compound & symmetry & system & functional & remark & result \\
\hline
ZrRhPtGa & I-4m2 & - & r2SCAN meta-GGA & - & density of states at the Fermi level 0.14 per eV per atom \\
Ti3Rh5Pd & P63/mcm & - & r2SCAN meta-GGA & - & lightness (L*) 83; a* (CIELAB colour) 0.00; CIELAB yellow-blue coordinate b* 1; chroma in the CIE L*a*b* colour space 1 \\
orthorhombic copper thiophosphate (Cu3PS4) & Pmn21 & Zn substitutional on Cu, 2a position (0, 0.15, 0), optimal growth conditions for forming this defect & r2SCAN with HSE06 band edges & - & defect formation energy of the +1 charge state for EF at the valence band edge 0.02 eV; defect formation energy of the 0 charge state for EF at the valence band edge 1.71 eV; defect formation energy of the -1 charge state for EF at the valence band edge 3.53 eV \\
rhombohedral Zr4C2S & R-3m & - & r2SCAN meta-GGA & - & density of states at the Fermi level 0.37 per eV per atom \\
monoclinic CaMgAg4 & C2/m & - & r2SCAN meta-GGA & - & mean Bader atomic volume of calcium 13.5 Å^3; mean Bader atomic volume of magnesium 6.6 Å^3; mean Bader atomic volume of silver 24.9 Å^3 \\
Cu2HfS3 & P21/m & electrons & HSE06 + SOC & - & largest ratio of power factor to scattering time at 300 K 14 ×10¹⁰ W/(m K² s); largest ratio of power factor to scattering time at 600 K 23 ×10¹⁰ W/(m K² s); largest ratio of power factor to scattering time at 900 K 29 ×10¹⁰ W/(m K² s) \\
rhombohedral Li7N2Cl & R-3m & - & r2SCAN meta-GGA & - & electron eff. mass (ab plane) 0.50 m0; c-axis electron effective mass 0.39 m0 \\
trigonal Ti3TaIn2C2 & P3m1 & - & r2SCAN meta-GGA & metallic, and in good metals electrons carry most of the heat & electronic heat conductivity λe at 300 K by the Wiedemann–Franz–Lorenz law 31 W/mK; bulk modulus divided by modulus of rigidity 1.39; speed of longitudinal sound waves 6.10 km/s; speed of sound (transverse waves) 3.69 km/s; Debye velocity 4.08 km/s; T_Debye 492 K; κph,min 1.2 W/mK \\
CdZnSe2 & Pmn21 & - & HSE06 + SOC & - & Seebeck coefficient S of the undoped material at 900 K -755 uV/K \\
triclinic BaCuAgGeS3Se & P1 & - & HSE06 hybrid DFT & - & mean atomic volume 24.4 Å^3/atom \\
orthorhombic Sr2Pa(SH)S4 & Cmc21 & - & r2SCAN meta-GGA & - & rate of change of the band gap with pressure -32.9 meV/GPa; calculated band gap volume deformation potential 1.28 eV; calculated rate of change of the minimum vertical gap with the natural logarithm of volume 1.28 eV; hydrostatic bulk modulus 38.8 GPa \\
La4PdPt3 & Pmm2 & - & r2SCAN meta-GGA & metallic, and in good metals electrons carry most of the heat & bulk modulus divided by modulus of rigidity 4.01; speed of longitudinal sound waves 3.32 km/s; speed of sound (transverse waves) 1.43 km/s; Debye velocity 1.62 km/s; T_Debye 164 K; κph,min 0.40 W/mK \\
CaCl2-type platinum(IV) oxide & - & at T = 600 K & r2SCAN meta-GGA & - & κL 53 W/mK; lattice thermal conductivity without isotope scattering 54 W/mK; phonon thermal conductivity for a grain size of 100 nm 29 W/mK; thermal diffusivity α (lattice only) 15 mm²/s; isochoric volumetric heat capacity 3.49 MJ/(m³ K); heat-capacity-weighted relative anharmonic linewidth (% of phonon frequency) 0.63 \\
LaSi on top of CdSe (0001) & - & - & r2SCAN with HSE06 band edges & this method failed a lab check: a barrier's change between two contacts on one III–V crystal; this method failed a lab check: a barrier's change between two nitrides or other such compounds on Si or Ge & Ec − EF at the interface -0.27 eV; EF − Ev at the interface 1.69 eV \\
NbV2Fe3 & P4/mmm & - & r2SCAN + SOC & - & spin magnetization μ₀M 0.44 T \\
Sc5Ga3 & P63/mcm & - & r2SCAN meta-GGA & - & gallium electric field gradient (Vzz) 8.67 ×10²¹ V/m²; asymmetry parameter of the electric field gradient at Ga 0.29; abs(CQ) for Ga 35.9 MHz; frequency of the uppermost Ga NQR line 18.2 MHz \\